monoclinic O4 P1 Pb1 Rb1 [P21/m] / hybrid DFT (HSE06) / calculated band gap: 4.8 eV
trigonal Au3 Cs2 Cu3 S4 [P-3m1] / r2SCAN+rVV10 / volume: 27 Å³ per atom
Mo2IrNiGe2 [P-4m2], (001) surface, 12.6 Å film / HSEsol (remark: doubtful: it includes the strain energy of another functional's geometry) / surface energy: 1.6 J/m²
monoclinic Ba1 Pu4 S8 [C2/m] / r2SCAN+rVV10 / sizes of spin moments (with spin-orbit coupling, Pu): 4.17 μB / net spin moment (with spin-orbit coupling): 17.38 μB per formula unit
foordite tin niobate, V_Sn defect, at the chemical potential limit most favorable to the defect / r2SCAN with HSE06 band edges / formation energy with Fermi level at valence band top (charge +2): 3.88 eV / formation energy with Fermi level at valence band top (charge 0): 3.11 eV / formation energy with Fermi level at valence band top (charge -2): 3.80 eV
α-lead fluoride, hole carriers / r2SCAN with spin–orbit coupling / highest power factor over relaxation time (300 K): 12 ×10¹⁰ W/(m K² s) / highest power factor over relaxation time (600 K): 31 ×10¹⁰ W/(m K² s) / highest power factor over relaxation time (900 K): 41 ×10¹⁰ W/(m K² s)
Pnma Ni2Si(001) on P42/mnm MgF2(100) / r2SCAN+rVV10 / shortest distance across: 2.05 Å / interface dipole: -0.0848 eV
monoclinic MnSeO4·H2O [C2/c] / r2SCAN+U / gap slope with pressure: -26.2 meV/GPa / calculated gap slope with log volume: 0.98 eV / calculated least direct gap slope with log volume: 0.52 eV / log moment slope with log volume: 0.02 / hydrostatic bulk modulus: 37.5 GPa
monoclinic Cr1 K2 O3 [C2/c] / r2SCAN+U / calculated least direct gap: 1.86 eV
(121) tetragonal Pd3 Pt1 S4 surface [P42/m], terminated by S over S and Pt / DFT (r2SCAN) / tensile surface stress averaged over directions: 0.7 N/m
orthorhombic Hf1 Pb2 S4 [Pbam] / r2SCAN+rVV10 shifted to the HSE06 gap / calculated onset above band gap: 0.19 eV / onset of direct absorption at 10 per μm: 2.83 eV / direct absorption at 589 nm: 2.4 per μm / efficiency of an ideal solar cell 0.5 μm thick by direct absorption: 20.8 %
tetragonal Cr1 Ta4 W3 [P4/mmm] / DFT (r2SCAN) / states at the Fermi level: 0.73 per eV per atom
CuMo0.875W0.125O4 [P-1], randomly mixed alloy / DFT (r2SCAN) / mixing energy: 0.2 meV/atom / interaction parameter: 0.013 eV per shared site / net spin moment: 0.00 μB/atom / density: 5.84 g/cm³ / volume above Vegard's law: -0.1 %
Immm CsO(011) on P213 RuSi(110) / r2SCAN+rVV10 / work of separation: 0.60 J/m² / shortest distance across: 3.61 Å / interface dipole: -3.52 eV
Hf4VIr3 [I4/mmm] / DFT (r2SCAN) / states at the Fermi level: 0.60 per eV per atom
MnCo2Al [Fm-3m], V substituting for Mn, 1 in 8 / DFT (PBEsol) / lattice constant a: 5.635 Å / mean distance from the doped site to its 8 nearest neighbours: 2.413 Å / change in volume per atom: 0.530 %